Formula, Symmetry, Method, Result
LiGe2Cl3, P-3m1, r2SCAN+D4, density 2.74 g/cm^3; decomposition energy (negative if stable) 56 meV/atom
Ba₂US₆, No. 137, PBE, density 4.96 g/cm^3; decomposition energy (negative if stable) -12 meV/atom; cohesive energy 4.63 eV per atom; DOS at E_F 0.78 per eV per atom